Computed values

wurtzite zinc monoxide; r²SCAN; conventional cell volume (Z = 2) 47.51 Å³; volume per atom 11.88 Å³
ordered PbSbO2I0.5Cl0.5 (#38); MS0; conventional cell volume (20 atoms) 421.8 Å³; volume per atom 21.09 Å³
Ac3CeK4S8 (#166); r²SCAN+rVV10; conventional cell volume (hexagonal axes, Z = 3) 1440 Å³; volume per atom 30.01 Å³
ordered TlAlS0.5Se1.5 (#156); r²SCAN+D3(BJ); conventional cell volume (8 atoms) 214.8 Å³
Al2InP3 (#119); PET-OMAD-S (machine-learned potential); conventional cell volume 263.7 Å³; number of formula units Z 2
K2PbTh2Te6 (C2/m); r²SCAN+rVV10; conventional cell volume 885.3 Å³; number of formula units Z 2
Au2MgSc (#123); r²SCAN; conventional cell volume 74.00 Å³; number of formula units Z 1
GaZn2CuS4 (#82); r²SCAN; conventional cell volume (16 atoms) 305.0 Å³; volume per atom 19.06 Å³
beta-SnS (Cmcm); HSE06+D3; conventional cell volume (8 atoms) 180.9 Å³
W3Ta2 (#166); EAM (force field); conventional cell volume (hexagonal axes) 249.6 Å³; number of atoms in the cell 15
BaCuZn (C2/m); r²SCAN; conventional cell volume 301.2 Å³; number of formula units Z 4; volume per atom 25.10 Å³
RbLiSO (P3m1); LAK; conventional cell volume (Z = 2) 182.6 Å³; volume per atom 22.82 Å³
rock-salt scandium monophosphide; GGA-PBE; conventional cell volume (Z = 4) 150.0 Å³; volume per atom 18.75 Å³
InPd2Ti (#225); GAM; conventional cell volume 275.3 Å³; number of formula units Z 4
CdHgTe2 (Pmm2); HISS; conventional cell volume (12 atoms) 416.1 Å³
Al3YO6 (#146); r²SCAN; conventional cell volume (hexagonal axes, 30 atoms) 288.0 Å³